Computed values

- Rb3GdI6 in R3: DFT-PBE density 3.61 g/cm³, energy above competing phases 9 meV/atom, cohesive energy 2.88 eV/atom
- tetragonal CaZrCoSi in P4/nmm: DFT-PBE density 4.22 g/cm³, energy above competing phases 85 meV/atom, cohesive energy 4.99 eV/atom, states at Fermi level 1.05 per eV per atom
- rhombohedral cobalt oxyhydroxide in R3m: DFT-r2SCAN density 4.97 g/cm³, energy above competing phases -26 meV/atom, cohesive energy 4.43 eV/atom; vs observed: CoO(OH) (heterogenite, R-3m): density 4.931 g/cm³ (calculated from X-ray cell)
- monoclinic Ra2BaWO6 in C2/m: DFT-r2SCAN density 8.23 g/cm³, cohesive energy 5.85 eV/atom
- cubic LiSr2MnH6 in Fm-3m: r2SCAN+rVV10 density 3.91 g/cm³, energy above competing phases 24 meV/atom, cohesive energy 2.82 eV/atom
- monoclinic Sr2SbF7 in C2/c: DFT-PBE density 4.21 g/cm³, cohesive energy 4.67 eV/atom
- triclinic Li5Tl3Br12 in P-1: r2SCAN+rVV10 density 5.05 g/cm³, cohesive energy 2.82 eV/atom
- rhombohedral MoB2C in R-3m: DFT-r2SCAN density 5.93 g/cm³, energy above competing phases 732 meV/atom, cohesive energy 6.01 eV/atom, states at Fermi level 0.31 per eV per atom
- LiCa2AgAs2 in Pmc21: DFT-r2SCAN density 4.53 g/cm³, energy above competing phases 1 meV/atom, cohesive energy 3.46 eV/atom
- monoclinic (BrF5)(ClF5) in Cm: r2SCAN+rVV10 density 3.05 g/cm³, energy above competing phases 6 meV/atom, cohesive energy 1.85 eV/atom
- hexagonal Sc6OsTe2 in P-62m: DFT-r2SCAN density 5.94 g/cm³, energy above competing phases -12 meV/atom, cohesive energy 4.88 eV/atom, states at Fermi level 0.85 per eV per atom
- cubic perovskite cesium calcium bromide in Pm-3m: r2SCAN+rVV10 density 3.79 g/cm³, energy above competing phases -14 meV/atom, cohesive energy 3.74 eV/atom; vs observed: CsCaBr3 (Pm-3m): density 3.72 g/cm³ (Eu2+-doped)